First-principles data

PET-OMAD-S (machine-learned potential) predicts that HgZn4S2Te3 (space group R3m) has a unit cell volume (hexagonal axes, 30 atoms) of 764.5 Å³.
PBE gives Mn₃Y₄I (space group I4/mmm) a cell volume V of 381.9 Å³ and a number of formula units Z of 2.
r2SCAN gives ZnNiCa₂ (space group Amm2) a conventional cell volume (8 atoms) of 190.9 Å³ and a volume per atom of 23.86 Å³.
LDA gives InCuF₄ (space group C2/m) a unit cell volume (12 atoms) of 156.3 Å³.
r2SCAN+rVV10 gives BiZr₂As (space group R-3m) a unit-cell volume (hexagonal axes, Z = 3) of 278.1 Å³ and a volume per atom of 23.18 Å³.
LDA gives Mg4SSeTe2 (space group P4mm) a unit cell volume of 178.2 Å³, a number of formula units Z of 1 and a volume per atom of 22.27 Å³.
r2SCAN predicts that ZnAu₂MgLa (space group I-4m2) has a cell volume V (10 atoms) of 217.6 Å³.
r2SCAN+rVV10 gives Bi₂AlKCs₂ (space group Ibam) a volume of the conventional unit cell (Z = 4) of 1011 Å³.
r2SCAN predicts that MnCo7 (space group P-6m2) (remark: doubtful) has a volume of the conventional unit cell (8 atoms) of 88.68 Å³ and a volume per atom of 11.09 Å³.
PBEsol predicts that dysprosium pyrosilicate (space group C2/m) has a conventional cell volume (Z = 2) of 286.5 Å³.
r2SCAN gives Ba₂SiTe₄ (space group Ama2) a unit-cell volume of 1108 Å³, a number of atoms in the cell of 28 and a volume per atom of 39.56 Å³.
r2SCAN predicts that SnNi₆Te₂ (space group I4mm) has a cell volume V (18 atoms) of 272.2 Å³.
SevenNet-l3i5 (machine-learned potential) gives Al₅In₂P₇ (space group I-4m2) a unit cell volume of 625.9 Å³ and a number of atoms in the cell of 28.
r2SCAN+rVV10 gives Li2CeN2 (space group P-3m1) a unit-cell volume (5 atoms) of 59.75 Å³.
r2SCAN gives Sn₁₆Au₄Pd₁₁Os (space group P-3m1) a volume of the conventional unit cell of 660.5 Å³, a number of atoms in the cell of 32 and a volume per atom of 20.64 Å³.
SCAN gives wurtzite CdS (space group P63mc) a unit-cell volume of 100.8 Å³ and a number of formula units Z of 2.
PBEsol predicts that NbCr₂Te₆ (space group P-31m) (remark: not the ground state) has a cell volume V (Z = 1) of 225.4 Å³.
r2SCAN+rVV10 predicts that SnLa₂As₄ (space group P-4m2) has a cell volume V of 182.3 Å³, a number of atoms in the cell of 7 and a volume per atom of 26.05 Å³.
GFN1-xTB (tight binding) predicts that bct elemental silicon (space group I4/mmm) has a volume of the unit cell (8 atoms) of 185.1 Å³.
r2SCAN predicts that IrCdRbBr₆ (space group P312) has a cell volume of 313.8 Å³ and a number of formula units Z of 1.
HISS+SOC gives Tl₃OI (space group Pm-3m) a volume of the conventional unit cell of 147.8 Å³ and a number of formula units Z of 1.
PBE gives ZnCdF₄ (space group I4₁/amd) a unit-cell volume of 296.7 Å³ and a number of formula units Z of 4.
MACE-MPA-0 (machine-learned potential) gives Hf₂LaKSe₆ (space group P4/mmm) a unit-cell volume (Z = 1) of 280.2 Å³.
r2SCAN predicts that RhSrGe₃ (space group I4mm) has a cell volume V (Z = 2) of 201.3 Å³.
r2SCAN+U gives Ni₂Gd₂O₅ (space group P4/mmm) a cell volume of 103.9 Å³ and a number of atoms in the cell of 9.
r2SCAN gives Mo₃V₅ (space group Pmm2) a cell volume (8 atoms) of 112.5 Å³.
PBE+D3(BJ) predicts that Sn₃TiS₃Se₅ (space group Pm) has a cell volume (Z = 1) of 281.6 Å³.
MACE-MPA-0 (machine-learned potential) predicts that NbCo3 (space group Fmmm) has a unit cell volume (16 atoms) of 198.9 Å³.
r2SCAN gives Ir₂YO₆ (space group P-31m) a unit-cell volume (9 atoms) of 112.1 Å³.
SevenNet-0 (machine-learned potential) predicts that SrFeNO2 (space group P4/mmm) has a unit cell volume of 59.84 Å³ and a number of formula units Z of 1.
r2SCAN+rVV10 gives Ag₃CsS₂ (space group P-3m1) a unit cell volume (6 atoms) of 173.8 Å³.
HISS gives Bi₄In₈SeS₃ (space group C222) a conventional cell volume of 846.7 Å³ and a number of formula units Z of 2.